Formula  Symmetry  Method  Result
monoclinic SrCuScTe₃  No. 11  r2SCAN+rVV10  heat of formation -1.30 eV/atom
hexagonal WB₄  No. 194  DFT-LDA  volume 8.0 Å3/atom
orthorhombic ZnBeTe₂  No. 31  r2SCAN+rVV10 shifted to the HSE06 gap  refractive index n (λ → ∞) 2.68; electronic part of the relative permittivity (εel) 7.17; n(589 nm) 2.87; birefringence in the long-wavelength limit 0.033; double refraction for 589 nm light 0.043; lowest photon energy with direct absorption coefficient α_dir ≥ 1 μm⁻¹ 3.35 eV
monoclinic RbTmSiSe₄  No. 11  r2SCAN+rVV10  DOS effective mass md* of the conduction band 1.6 mₑ; Nc at 300 K 5.1e+19 per cm³; energy difference between the first and second conduction bands 0.32 eV; effective mass of a hole (m*h) 0.90 mₑ; m*_DOS,h 1.9 mₑ; 300 K effective density of valence-band states NV 6.5e+19 per cm³